hexagonal Sr₂Ag₂PAs (P6̄m2) was studied in PET-OMat-S (machine-learned potential), where its cell volume (6 atoms) equals 148.1 Å³ and its volume per atom equals 24.68 Å³. Within DFT (r2SCAN), BaIr2O5 (Cmcm) is found to have a cell volume (Z = 8) of 853.8 Å³. Within DFT (r2SCAN), tetragonal MnPo (P4/nmm) is found to have a cell volume (4 atoms) of 130.5 Å³. Within r2SCAN+rVV10, monoclinic SnSSe (C2/m) is found to have a cell volume (12 atoms) of 297.2 Å³. Within DFT (r2SCAN), Ni4InSn2Sb (Pmm2) is found to have a cell volume of 129.8 Å³, a number of atoms in the cell of 8 and a volume per atom of 16.23 Å³. rhombohedral Zr₂ZnN (R3̄m) was studied in PET-OMat-S (machine-learned potential), where its cell volume (hexagonal axes, Z = 3) equals 195.2 Å³. Within PET-OMat-S (machine-learned potential), trigonal PbMoCSn (P3m1) is found to have a cell volume of 86.46 Å³ and a number of formula units Z of 1. CsRhP (P4/nmm) was studied in DFT-PBE, where its cell volume (Z = 2) equals 194.2 Å³. Within PET-OMat-S+D3(BJ) (machine-learned potential), WTeS (C2/m) is found to have a cell volume of 511.9 Å³ and a number of atoms in the cell of 24. cubic LaRu₄Bi₁₂ (Im3̄) was studied in DFT (r2SCAN), where its cell volume equals 918.7 Å³ and its number of atoms in the cell equals 34. trigonal Ca₂AsF (P3̄m1) was studied in DFT (r2SCAN), where its cell volume (Z = 1) equals 95.36 Å³ and its volume per atom equals 23.84 Å³. Within r2SCAN+rVV10, monoclinic Sc₂SbTe₃ (P2₁/m) is found to have a cell volume (48 atoms) of 1446 Å³. tetragonal La₂HfRh₄Ge₃ (P4̄m2) was studied in DFT-PBEsol, where its cell volume (10 atoms) equals 187.3 Å³. Within DFT-PBEsol, Mn4Ru4Rh4SiGe3 (P-43m) is found to have a cell volume of 209.5 Å³ and a number of formula units Z of 1. Within DFT-PBE, hexagonal LaCoCu (P6̄m2) is found to have a cell volume (3 atoms) of 60.15 Å³. trigonal CsAlW₂O₈ (P3̄m1) was studied in DFT (r2SCAN), where its cell volume equals 219.7 Å³, its number of atoms in the cell equals 12 and its volume per atom equals 18.31 Å³. Within r2SCAN+rVV10, monoclinic Cs₂CeCl₄F₂ (C2/m) is found to have a cell volume (Z = 2) of 519.7 Å³. Within DFT-PBE, hexagonal LiCeMg (P6₃/mmc) is found to have a cell volume of 148.0 Å³, a number of formula units Z of 2 and a volume per atom of 24.67 Å³. Ge2Bi2S2Te3 (Cm) was studied in DFT-PBEsol, where its cell volume (18 atoms) equals 511.9 Å³ and its volume per atom equals 28.44 Å³. Within DFT (r2SCAN), CaCo4B4 (P42/n) is found to have a cell volume (18 atoms) of 180.2 Å³. Within DFT-PBE, monoclinic Hf₂TiVS₈ (Pm) is found to have a cell volume of 268.3 Å³, a number of atoms in the cell of 12 and a volume per atom of 22.36 Å³. Within DFT (r2SCAN), orthorhombic YTi₂N₂ (Immm) is found to have a cell volume of 137.6 Å³, a number of atoms in the cell of 10 and a volume per atom of 13.76 Å³. Within GFN1-xTB (tight binding), tetragonal Ga₆AlAs₇ (I4̄m2) is found to have a cell volume of 664.0 Å³ and a number of atoms in the cell of 28. Within DFT (r2SCAN), monoclinic Cs₂NaFe₂S₄ (C2) is found to have a cell volume (Z = 2) of 506.0 Å³. Within DFT (r2SCAN), rhombohedral MnSc₂GaO₆ (R3m) is found to have a cell volume (hexagonal axes, 30 atoms) of 330.3 Å³. tetragonal CsNaTe (P4/nmm) was studied in HSEsol, where its cell volume (Z = 2) equals 234.4 Å³ and its volume per atom equals 39.06 Å³. tetragonal In₃Sn (I4/mmm) was studied in DFT (r2SCAN), where its cell volume equals 212.9 Å³ and its number of atoms in the cell equals 8. Within DFT-PBEsol, trigonal AuCuInSn (P3m1) is found to have a cell volume (4 atoms) of 79.97 Å³. Within DFT (r2SCAN), trigonal KCd₂As₂ (P3̄m1) is found to have a cell volume of 138.4 Å³ and a number of atoms in the cell of 5. Within DFT (LDA), orthorhombic RbCuO₂ (Cmcm) is found to have a cell volume (Z = 4) of 289.4 Å³. Within DFT-PBEsol, BaCuSbSe3 (P21/m) is found to have a cell volume of 316.3 Å³ and a number of formula units Z of 2. Within r2SCAN+rVV10, triclinic Zr₃Ti₃Mo₄Te₃Se₇S₁₀ (P1) is found to have a cell volume of 680.4 Å³ and a number of formula units Z of 1.